Q: What does r²SCAN give for La2Mg6Sn3 (P-62m)?
A: The bulk modulus is 49 GPa.

Task: estimate the r²SCAN result for D022 Pt3V (I4/mmm).
Answer: bulk modulus 257 GPa

Task: estimate the r²SCAN result for ErMg2 (P6_3/mmc).
Answer: bulk modulus 46 GPa

Task: estimate the r²SCAN result for Ni4RuY (Cmmm).
Answer: bulk modulus 158 GPa

Task: estimate the r²SCAN result for VNi9Si2 (P4/mmm).
Answer: bulk modulus 239 GPa

Task: estimate the HSE06 result for Cu3Ti (Fm-3m).
Answer: bulk modulus 140 GPa

Q: What does r²SCAN give for Al2Co15Pr2 (R-3m)?
A: The bulk modulus is 145 GPa.

Q: What does r2SCAN+rVV10 give for PdPrSb2 (P4/nmm)?
A: The bulk modulus is 74 GPa.

Task: estimate the r²SCAN result for C2RuU2 (I4/mmm).
Answer: bulk modulus 182 GPa

Q: What does LDA give for ordered Zn0.25Hg0.75Se0.5Te0.5 (Cmm2)?
A: The bulk modulus is 64 GPa.

Q: What does r²SCAN give for BeIr2MgYZn (Cm)?
A: The bulk modulus is 143 GPa.

Task: estimate the r²SCAN result for Mg6SnAl (P4/mmm).
Answer: bulk modulus 49 GPa